Computed values

## amorphous Si70Al30 oxynitride with 31% N
r2SCAN+rVV10 results
remark: a learned potential made the glass; this method failed its lab check; its conductivities tend to be low
diffuson thermal conductivity (Allen-Feldman) at 300 K: 1.17 W/(m·K)
thermal diffusivity α at 300 K: 0.567 mm²/s

## amorphous Ga37Mg29In28Sn6 oxide
r2SCAN+rVV10 results
remark: a learned potential made the glass; this method failed its lab check; its conductivities tend to be low
diffuson thermal conductivity (Allen-Feldman) at 300 K: 0.845 W/(m·K)
thermal diffusivity α at 300 K: 0.328 mm²/s